When Ta₇Mo [C2/m, No. 12] is calculated with r2SCAN meta-GGA, the bulk modulus B is 209 GPa.

When La₅Y₃ [Cmmm, No. 65] is calculated with r2SCAN meta-GGA, the bulk modulus B is 30 GPa.

When Cs2CeP2S7 [C2] is calculated with r2SCAN+rVV10, the separation of the two highest valence bands in the VBM spin channel is 0.00 eV and the energy spacing ΔE between the α- and β-spin valence-band tops is 1.09 eV.

We ran r2SCAN+U on VO [C2/m, No. 12] and found that its largest atomic magnetic moment is 1.82 μ_B, its μ_0M_s is 0.00 T, its absolute spin polarisation at the Fermi level is 0.00 % and its energy of the lowest non-ferromagnetic order relative to the ferromagnetic state is -287 meV per magnetic atom.